Computed values

Task: estimate the PBEsol result for Sc4In2O [I4/mmm].
Answer: unit cell volume (14 atoms) 278.1 Å³

Q: What does r²SCAN give for ZrNbC [P-62m]?
A: The unit cell volume is 127.4 Å³ and the number of formula units Z is 3.

Q: What does r2SCAN+U give for LuCrF5 [P4/mmm]?
A: The cell volume V is 140.8 Å³ and the number of atoms in the cell is 7.

Q: What does PBEsol give for L12 NbZn3 [Pm-3m]?
A: The volume of the conventional unit cell (4 atoms) is 58.45 Å³.

Q: What does r²SCAN give for CaZnAl<sub>3</sub> [I4mm]?
A: The unit cell volume is 197.1 Å³ and the number of atoms in the cell is 10.

Task: estimate the r²SCAN result for Pd<sub>2</sub>CdCu<sub>3</sub> [P4/mmm].
Answer: cell volume (Z = 1) 83.89 Å³

Q: What does r²SCAN give for GaRuO<sub>4</sub> [Cmmm]?
A: The unit-cell volume is 125.2 Å³ and the number of atoms in the cell is 12.

Task: estimate the r²SCAN result for Ni<sub>3</sub>Sb [Pm-3m].
Answer: unit cell volume 50.32 Å³, number of atoms in the cell 4 and volume per atom 12.58 Å³

Task: estimate the r2SCAN+D3(BJ) result for NbOI<sub>2</sub> (niobium oxide diiodide) [C2/m].
Answer: cell volume 432.4 Å³ and number of formula units Z 4

Q: What does HSE06 give for TiSnO<sub>4</sub> [P-42<sub>1</sub>m]?
A: The unit-cell volume is 133.9 Å³ and the number of formula units Z is 2.

Task: estimate the r2SCAN+U result for ilinskite (NaCu<sub>5</sub>O<sub>2</sub>(SeO<sub>3</sub>)<sub>2</sub>Cl<sub>3</sub>).
Answer: volume of the conventional unit cell 1204 Å³ and number of atoms in the cell 76

Q: What does CHGNet 0.3.0 (machine-learned potential) give for PtSi<sub>2</sub> [Pnnm]?
A: The volume of the unit cell (Z = 2) is 97.03 Å³.

Q: What does PBEsol give for GeSn11 [P31m]?
A: The unit cell volume is 404.5 Å³ and the number of formula units Z is 1.

Q: What does PBE give for Pt<sub>4</sub>GeSn [P-6m2]?
A: The cell volume V is 101.2 Å³ and the number of formula units Z is 1.

Task: estimate the optB88-vdW result for Sn<sub>5</sub>Si<sub>3</sub> [P-43m].
Answer: unit cell volume 240.6 Å³ and number of formula units Z 1

Task: estimate the r²SCAN result for Ag<sub>5</sub>SnSb [P4/mmm].
Answer: conventional cell volume 145.9 Å³, number of atoms in the cell 7 and volume per atom 20.84 Å³

Task: estimate the r²SCAN result for NaCa6Mn7Te14 [P-3].
Answer: unit-cell volume (Z = 1) 793.5 Å³ and volume per atom 28.34 Å³

Q: What does r²SCAN give for LuCuO<sub>2</sub> [R-3m]?
A: The unit cell volume (hexagonal axes) is 175.3 Å³, the number of formula units Z is 3 and the volume per atom is 14.60 Å³.

Q: What does PET-OMat-S (machine-learned potential) give for CaTiNiAs<sub>2</sub> [I-4m2]?
A: The volume of the unit cell (10 atoms) is 192.2 Å³.

Task: estimate the revPBE+D3 result for α-Bi2O3 [P21/c].
Answer: unit-cell volume (20 atoms) 327.6 Å³

Q: What does PBE give for MnFePtCo [P4mm]?
A: The unit cell volume (Z = 1) is 52.73 Å³.

Q: What does WC give for Cd<sub>2</sub>SSe [Pmn2<sub>1</sub>]?
A: The cell volume V is 210.4 Å³, the number of atoms in the cell is 8 and the volume per atom is 26.30 Å³.

Q: What does vdW-DF2 give for ZrRu2N [P4/nmm]?
A: The cell volume V is 114.7 Å³ and the number of atoms in the cell is 8.

Task: estimate the PET-MAD-S 1.6 (machine-learned potential) result for InGaPSb [P3m1].
Answer: unit-cell volume 108.8 Å³ and number of formula units Z 1